DFT results

Be1 Cr2 N3 (space group Cmc2$_1$) was studied in GGA-PBEsol, where its net magnetic moment equals 0.00 μB/formula unit. Within r²SCAN, Ag1 Ba2 O8 P2 (space group P2$_1$/c) is found to have a total spin moment of 0.00 μB per formula unit. Within r2SCAN+U, Mn1 O9 Sr3 Ti2 (space group P-3m1) is found to have a magnetic moment of 0.00 μB per formula unit. Within HSE, LiMgFe4O8 (space group F-43m) (remark: not the ground state; doubtful: the run may have ended in a false, metastable or unconverged electronic or spin state) is found to have a total magnetic moment of 5.00 μB/formula unit. CoPd3 (space group P63/mmc) was studied in SCAN, where its total spin moment per formula unit equals 3.15 μB. Within r²SCAN, Ca1 Co1 La1 O4 (space group C2/m) is found to have a magnetic moment per formula unit of 0.00 μB. F6 Ni1 Pd1 Rb2 (space group I4/mmm) was studied in HSE, where its net magnetic moment per f.u. equals 0.00 μB. Fe8Co7Ni (space group P4/mmm) was studied in GGA-PBE, where its total spin moment equals 34.86 μB per formula unit.